First-principles data

- La$_3$Rh$_4$Ga$_2$ [C2/m, No. 12]: PBEsol conventional cell volume (18 atoms) 368.1 Å³
- MnCuAl$_2$ [P4/mmm, No. 123]: LDA unit cell volume (Z = 1) 49.21 Å³, volume per atom 12.30 Å³